First-principles data

DFT (PBEsol) run on Co2PtSi2 (space group P4/mbm) finished: C33 = 426.1 GPa, C44 = 70.66 GPa, Hill-averaged Poisson ratio = 0.339, polycrystalline longitudinal sound velocity = 5.859 km s⁻¹, transverse sound velocity v_t of the polycrystalline aggregate = 2.891 km s⁻¹, Debye temperature (elastic) = 427.1 K
optB88-vdW run on rock-salt SnTe (space group Fm-3m) finished: C33 = 120 GPa, C44 = 16.2 GPa, C66 = 16.2 GPa [measured: C44 11.72 GPa (298 K)]